Simulation summary

- MnFe3In3GaO12 (Cmcm): r2SCAN+U max. atomic moment 3.85 μB, μ_0M_s 0.00 T, energy advantage of parallel spin alignment over the best alternative arrangement -125 meV per magnetic atom
- trigonal Fe₃Al₂Sn (#164): DFT-HSE06 frequency of the lowest Γ-point optical mode (negative values denote imaginary frequencies) 19.36 cm⁻¹
- tetragonal BaMgIrIn₂ (#123), 193Ir Mössbauer spectroscopy: DFT-r2SCAN Ir Mössbauer isomer shift with respect to iridium metal -0.10 mm/s
- Ta3S (P4/nmm): r2SCAN+rVV10 mass per unit volume 13.85 g/cc, energy above the lowest-energy combination of other phases 32 meV atom⁻¹, cohesive energy E_c 7.56 eV/atom, DOS at the Fermi level 0.56 per eV per atom
- orthorhombic CsSmSiS₄ (#19), V_{Cs}, under the most favorable growth conditions for the defect: r2SCAN+rVV10 with HSE06 band edges (remark: further charges may be stable) E_form (E_F at midgap) 0.01 eV
- tetragonal Rb₂CrCl₂Br₂ (#139), ferromagnetically ordered: DFT-PBEsol formation energy from the elements -1.5 eV/atom
- orthorhombic BeCd₄S₂Se₃ (#44): DFT-HSE06 calculated band gap E_g 1.9 eV
- monoclinic Sr₂ScMoO₆ (#14): r2SCAN+U shifted to the HSE06 gap zero-frequency electronic refractive index 2.28, high-frequency relative permittivity 5.22, refractive index at 589 nm 1.58, Δn(λ → ∞) 0.061, Δn(589 nm) 0.509, threshold energy for direct absorption of 1 per micrometer 1.76 eV
- monoclinic SrP₂O₆ (#14), conduction-band electrons: r2SCAN+SOC thermoelectric power (TEP) at 600 K with doping of 1e+18 per cubic centimetre -498 uV/K, thermoelectric power (TEP) at 600 K with doping of 1e+19 per cubic centimetre -303 uV/K, thermoelectric power (TEP) at 600 K with doping of 1e+20 per cubic centimetre -129 uV/K
- amorphous Zn65In25Al10 oxide: r2SCAN+rVV10 (remark: a learned potential made the glass) dens. 5.77 g/cc
- monoclinic PtAu₂Sn₂Sb₂ (#12): DFT-r2SCAN electronic density of states at the Fermi level N(E_F) 0.44 per eV per atom
- tetragonal Sr₂IrPdN (#123): DFT-r2SCAN volume-specific absorption cross-section σ_abs/V of a small sphere in H₂O (400–700 nm) 24 μm²/μm³, volume-specific absorption cross-section σ_abs/V of a small sphere in H₂O (700–1350 nm) 6.5 μm²/μm³
- Pd6AuZn2 (Fmmm): DFT-r2SCAN DOS at E_F with SOC 0.45 per eV per atom
- Mg3Pd2PtZn3 (P-62m): DFT-r2SCAN atomic volume 16 Å³/atom
- Zn5TeSe4 (I-4m2), holes: HSE06+SOC max. power factor/τ (T = 300 K) 14 ×10¹⁰ W/(m K² s), max. power factor/τ (T = 600 K) 34 ×10¹⁰ W/(m K² s), max. power factor/τ (T = 900 K) 50 ×10¹⁰ W/(m K² s)
- TaRh2Al (P4/mmm): DFT (LDA) frequency of the lowest Γ-point optical mode (negative values denote imaginary frequencies) 136.4 cm⁻¹
- monoclinic Bi₂Ti₂O₇ (#12): DFT-r2SCAN mass per unit volume 6.48 g/cc
- orthorhombic Ba₂Cu₂Ga (#71): DFT-r2SCAN lightness in the CIE L*a*b* color space 79, a* -3, b* 9, chroma (C*_ab) 10
- Cu3Hf on amorphous HfO2: r2SCAN with HSE06 band edges (remark: a learned potential made the glass; doubtful) p-type SBH 4.12 eV
- tetragonal Zr₂Ir₃Pt₃ (#99): DFT-r2SCAN mass per unit volume 17.63 g/cc, energy above the lowest-energy combination of other phases 2 meV atom⁻¹, cohesive energy E_c 7.18 eV/atom, DOS at the Fermi level 0.52 per eV per atom
- MnPt(110)/La₂Zr₂O₇(110): r2SCAN+rVV10 with HSE06 band edges (remark: this method failed a lab check: a barrier's change between two metals on one substrate) n-type SBH 1.96 eV, p-type SBH 3.59 eV
- tetragonal MgMoNi₂C (#123), constrained to the MgFeNi₂C lattice: DFT-r2SCAN frequency of the lowest Γ-point optical mode (negative values denote imaginary frequencies) -150.6 cm⁻¹
- scheelite-type PbWO₄: vdW-DF2 polycrystalline shear modulus G 24.6 GPa, isotropic Young's modulus 65.7 GPa, isotropic Poisson's ratio 0.333, single-crystal elastic constant C11 99.4 GPa, single-crystal elastic constant C12 58.3 GPa, single-crystal elastic constant C13 48.0 GPa
- monoclinic MnCoPd₂ (#12): PET-OMat-S (machine-learned potential) atomic volume 14 Å³/atom
- orthorhombic GaTiO₃ (#58): r2SCAN+U mass per unit volume 4.51 g/cc, energy above the lowest-energy combination of other phases 18 meV atom⁻¹
- orthorhombic BaPd₂Si (#63): DFT-r2SCAN ⟨ε_2^inter⟩ (800–2500 nm) 19
- orthorhombic Ag₂S₃ (#43), p-type transport: HSE06+SOC max. power factor/τ (T = 300 K) 3.4 ×10¹⁰ W/(m K² s), max. power factor/τ (T = 600 K) 9.5 ×10¹⁰ W/(m K² s), max. power factor/τ (T = 900 K) 16 ×10¹⁰ W/(m K² s)
- Sc2TiO5 (Pnma): DFT-r2SCAN mass per unit volume 4.06 g/cc, cohesive energy E_c 7.00 eV/atom
- triclinic C₃₀H₂₄MnN₄O₈ (#2): r2SCAN+rVV10 EFG V_zz (Mn) 2.22 ×10²¹ V/m², EFG asymmetry parameter η at the Mn site 0.74, size of the Mn NMR quadrupolar coupling C_Q 17.7 MHz, highest-frequency Mn NQR line 4.90 MHz
- Rb2BeF4 (Pnma): DFT-r2SCAN m_e* (DOS) 0.51 m0, 300 K effective density of conduction-band states N_C 9.1e+18 per cm³, energy of the next conduction band above the lowest one 1.45 eV, effective mass of holes 22 m0, m_dh* 19 m0, valence band effective density of states N_v at 300 K 2e+21 per cm³
- Sc3AgGa2 (P4/mmm): DFT-r2SCAN width of the hyperbolic region 0.00 eV, ⟨ε_2^inter⟩ (800–2500 nm) 32
- orthorhombic Ti₂TaAl₅ (#47): DFT-PBEsol incompressibility 127 GPa